Computed values

r²SCAN run on monoclinic hafnium(IV) oxide in P2_1/c, No. 14, oxygen–hafnium divacancy (remark: the host may rearrange around v_Hf–v_O(+2); a lower state of v_Hf–v_O(+2) may be missing; the host may rearrange around v_Hf(0)) finished: E_bind (> 0 is attractive) for (Vac_Hf-Vac_O) (q = +2) from Vac_Hf (q = 0) + Vac_O (q = +2) = 0.75 eV